First-principles data

- rock salt InN: rSCAN unit cell volume (8 atoms) 100.4 Å³, volume per atom 12.55 Å³
- InGaAlAs3 in Imm2, No. 44: PET-OMat-S (machine-learned potential) cell volume V (Z = 2) 306.5 Å³
- HgZn4STe4 in R3m, No. 160: PBEsol unit cell volume (hexagonal axes) 820.1 Å³, number of atoms in the cell 30
- Cd5S2SeTe2 in I-4m2, No. 119: SevenNet-l3i5 (machine-learned potential) volume of the conventional unit cell 614.7 Å³, number of atoms in the cell 20